Simulation summary

r2SCAN run on Cd5ZnS4Te2 [P3m1] finished: unit cell volume = 329.2 Å³, number of atoms in the cell = 12, volume per atom = 27.43 Å³
r2SCAN run on PtPdNi2Si2 [No. 99] finished: unit cell volume (Z = 1) = 75.57 Å³
PBE run on TaWC2 [R-3m] finished: unit cell volume (hexagonal axes) = 130.3 Å³, number of formula units Z = 3
r²SCAN+U run on Cu2ZnNiO5 [No. 12] finished: unit cell volume = 358.6 Å³, number of atoms in the cell = 36
LDA run on TiRuNi2 [No. 123] finished: unit cell volume (Z = 1) = 47.17 Å³, volume per atom = 11.79 Å³
rVV10 run on LiRuBi2O6 [No. 146] (remark: not the ground state) finished: unit cell volume (hexagonal axes, 30 atoms) = 388.6 Å³, volume per atom = 12.95 Å³
rigid-ion Morse (force field) run on zinc metastannate [No. 12] finished: unit cell volume (Z = 4) = 242.4 Å³
r2SCAN run on CrFe2Ni2 [No. 2] finished: unit cell volume (Z = 2) = 116.3 Å³, volume per atom = 11.63 Å³